compound & symmetry & case & functional & remark & result \\
\hline
YbCN3H3 & P63/m & - & r2SCAN & - & ΔE_hull 69 meV per atom; cohesive energy E_c 4.46 eV per atom; DOS at E_F 0.22 per eV per atom; unenhanced Sommerfeld coefficient γ 4.16 mJ/(mol K²); volumetric mass density 4.74 g/cm³; formation energy with SOC -0.577 eV per atom \\
Mg2Zr2Zn & I4/mmm & - & r2SCAN & - & ΔE_hull 28 meV per atom; cohesive energy E_c 3.36 eV per atom; DOS at E_F 0.59 per eV per atom; unenhanced Sommerfeld coefficient γ 7.00 mJ/(mol K²); volumetric mass density 4.77 g/cm³ \\
Y6MnSn2 & - & thin film exposing the (10-10) face, ≈14-Å-thick layer with the outermost Sn substituted by Ge, indices in the ordered crystal's lattice basis & PBEsol+DMFT & - & Sommerfeld coefficient 25.902 mJ/(mol K²) \\
amorphous In65Sn35 oxide & - & - & r2SCAN+rVV10 & a learned potential made the glass & phonon entropy S_ph (T = 300 K) 2.59 k_B per atom; ZPE 63.4 meV per atom \\
LaRuC2 & Amm2 & - & r2SCAN & - & ΔE_hull 44 meV per atom; cohesive energy E_c 6.61 eV per atom; DOS at E_F 0.36 per eV per atom; unenhanced Sommerfeld coefficient γ 3.40 mJ/(mol K²); volumetric mass density 7.20 g/cm³ \\
Ba3Sr6In & P21/m & - & r2SCAN & - & ΔE_hull 73 meV per atom; cohesive energy E_c 2.00 eV per atom; DOS at E_F 0.58 per eV per atom; unenhanced Sommerfeld coefficient γ 13.6 mJ/(mol K²); volumetric mass density 3.17 g/cm³ \\
CoNiAgCu & Pmm2 & +0.5% axial strain in the [001] direction & PBEsol+DMFT & - & Sommerfeld coefficient 100.40 mJ/(mol K²) \\
Co2FeSi & P4/mmm & - & r2SCAN & - & ΔE_hull 114 meV per atom; cohesive energy E_c 5.00 eV per atom; DOS at E_F 0.39 per eV per atom; unenhanced Sommerfeld coefficient γ 3.68 mJ/(mol K²); volumetric mass density 7.62 g/cm³ \\
Sc6Ga2C & Fm-3m & - & r2SCAN & - & ΔE_hull 33 meV per atom; cohesive energy E_c 4.75 eV per atom; DOS at E_F 0.67 per eV per atom; unenhanced Sommerfeld coefficient γ 14.22 mJ/(mol K²); volumetric mass density 4.01 g/cm³ \\
BaFeRhP2 & I-4m2 & +1% axial strain in the [001] direction & PBEsol+DMFT & - & Sommerfeld coefficient 5.500 mJ/(mol K²) \\
Rb4AcPa3O12 & Im-3m & - & r2SCAN & - & ΔE_hull 83 meV per atom; cohesive energy E_c 6.01 eV per atom; DOS at E_F 0.44 per eV per atom; unenhanced Sommerfeld coefficient γ 21.0 mJ/(mol K²); volumetric mass density 6.78 g/cm³; formation energy with SOC -3.067 eV per atom \\
CsMg4As3 & P4/mmm & - & r2SCAN & - & lowest zone-center optical phonon frequency (negative if imaginary) 41.74 1/cm; mean linear thermal expansivity at 300 K 19.55 10⁻⁶/K; linear thermal expansion coefficient perpendicular to the c axis at 300 K 15.31 10⁻⁶/K; linear thermal expansion coefficient parallel to the c axis at 300 K 28.02 10⁻⁶/K; thermodynamic Grüneisen parameter γ_th at 300 K 1.173; C_p at 300 K 189.52 J/(mol K) \\
Ru2Al2Co & R3m & - & PBEsol+DMFT & - & Sommerfeld coefficient 16.725 mJ/(mol K²) \\
La3SnO & Imm2 & - & r2SCAN+rVV10 & - & ΔE_hull 86 meV per atom; cohesive energy E_c 5.44 eV per atom; DOS at E_F 0.82 per eV per atom; unenhanced Sommerfeld coefficient γ 9.70 mJ/(mol K²); volumetric mass density 6.57 g/cm³; formation energy with SOC -1.639 eV per atom \\
MnHf4S8 & R-3m & - & r2SCAN & - & ΔE_hull 18 meV per atom; cohesive energy E_c 5.69 eV per atom; DOS at E_F 0.28 per eV per atom; unenhanced Sommerfeld coefficient γ 8.6 mJ/(mol K²); volumetric mass density 6.25 g/cm³; formation energy with SOC -1.664 eV per atom \\
AgAu3Zn5 & P63/mcm & - & r2SCAN & - & ΔE_hull 10 meV per atom; cohesive energy E_c 2.45 eV per atom; DOS at E_F 0.18 per eV per atom; unenhanced Sommerfeld coefficient γ 3.87 mJ/(mol K²); volumetric mass density 12.09 g/cm³; formation energy with SOC -0.185 eV per atom \\
K2AcRu2O7 & I4/mmm & - & r2SCAN & - & ΔE_hull 0.0 meV per atom; cohesive energy E_c 5.09 eV per atom; DOS at E_F 0.11 per eV per atom; unenhanced Sommerfeld coefficient γ 3.2 mJ/(mol K²); volumetric mass density 6.14 g/cm³; formation energy with SOC -1.949 eV per atom \\
HZO (HfZrO4) & P21 & - & r2SCAN & - & average atomic volume at 300 K 11.37 Å³ per atom; density at 300 K 8.12 g/cm³; static bulk modulus 214 GPa; incompressibility at 0 K 207 GPa; incompressibility at 300 K 203 GPa; isobaric heat capacity at 300 K 114.6 J/(mol K) \\
Sc5N4 & R-3m & - & r2SCAN, quasi-harmonic to first order, at constant pressure, with the electrons' part, if any & - & heat capacity at constant pressure at 300 K (r2SCAN) 178.2 J/(mol K) \\
La2TaIr3 & R-3m & - & r2SCAN & - & ΔE_hull 0.0 meV per atom; cohesive energy E_c 6.96 eV per atom; DOS at E_F 0.55 per eV per atom; unenhanced Sommerfeld coefficient γ 7.80 mJ/(mol K²); volumetric mass density 14.23 g/cm³; formation energy with SOC -0.753 eV per atom \\
Pt2Al3 with 1 of 8 Pt atoms replaced by Au & - & - & r2SCAN & - & volume change vs. the unreacted elements 2.04 %; formation energy -1.004 eV/atom; reaction energy for formation from competing phases -0.00013 eV/atom \\
TlHgAsS3 & Cmce & - & r2SCAN+rVV10 & - & constant-volume heat capacity (Cv, 50 K) 65.4 J/(mol K); constant-volume heat capacity (Cv, 100 K) 99.6 J/(mol K); constant-volume heat capacity (Cv, 200 K) 130.2 J/(mol K); constant-volume heat capacity (Cv, 298 K) 139.8 J/(mol K); constant-volume heat capacity (Cv, 600 K) 147.0 J/(mol K); constant-volume heat capacity (Cv, 1000 K) 148.8 J/(mol K) \\
BaSr2CuF8 & P-1 & - & r2SCAN & - & constant-volume heat capacity (Cv, 50 K) 67 J/(mol K); constant-volume heat capacity (Cv, 100 K) 154 J/(mol K); constant-volume heat capacity (Cv, 200 K) 239 J/(mol K); constant-volume heat capacity (Cv, 298 K) 269 J/(mol K); constant-volume heat capacity (Cv, 600 K) 290 J/(mol K); constant-volume heat capacity (Cv, 1000 K) 296 J/(mol K) \\
La2NS & R-3m & - & r2SCAN & - & ΔE_hull 5 meV per atom; cohesive energy E_c 5.89 eV per atom; DOS at E_F 0.40 per eV per atom; unenhanced Sommerfeld coefficient γ 3.72 mJ/(mol K²); volumetric mass density 6.15 g/cm³ \\
LaMg3Zn2 & C2/m & - & r2SCAN & - & ΔE_hull 31 meV per atom; cohesive energy E_c 2.21 eV per atom; DOS at E_F 0.62 per eV per atom; unenhanced Sommerfeld coefficient γ 8.82 mJ/(mol K²); volumetric mass density 4.13 g/cm³ \\
Hf6VIr5 & Cmmm & - & r2SCAN & - & ΔE_hull 73 meV per atom; cohesive energy E_c 7.39 eV per atom; DOS at E_F 0.58 per eV per atom; unenhanced Sommerfeld coefficient γ 16.4 mJ/(mol K²); volumetric mass density 16.7 g/cm³; formation energy with SOC -0.856 eV per atom \\
Co5BSi2 & I4/mcm & (101)-oriented surface, thickness t = 3.8 Å & PBEsol+DMFT & - & Sommerfeld coefficient 98.24 mJ/(mol K²) \\
Si7C5 & P31m & - & PET-OMAD-S (machine-learned potential) & - & mean linear thermal expansivity at 300 K 2.957 10⁻⁶/K; thermodynamic Grüneisen parameter γ_th at 300 K 0.746; C_p at 300 K 181.2 J/(mol K); third-law entropy at 298.15 K 124.7 J/(mol K) \\
AuNi2VS4 & P-42m & - & PBEsol+DMFT & - & Sommerfeld coefficient 64.768 mJ/(mol K²) \\
VCrAl & P3m1 & - & r2SCAN & - & cohesive energy E_c 4.09 eV per atom; DOS at E_F 0.41 per eV per atom; unenhanced Sommerfeld coefficient γ 2.91 mJ/(mol K²); volumetric mass density 5.26 g/cm³ \\
Zr2TaC2 & C2/c & - & r2SCAN & - & ΔE_hull 48 meV per atom; cohesive energy E_c 7.73 eV per atom; DOS at E_F 0.32 per eV per atom; unenhanced Sommerfeld coefficient γ 3.80 mJ/(mol K²); volumetric mass density 8.71 g/cm³; formation energy with SOC -0.814 eV per atom \\
ZnGa4Al15 & P4/mmm & - & r2SCAN & - & ΔE_hull 51 meV per atom; cohesive energy E_c 3.28 eV per atom; DOS at E_F 0.35 per eV per atom; unenhanced Sommerfeld coefficient γ 16.2 mJ/(mol K²); volumetric mass density 3.88 g/cm³ \\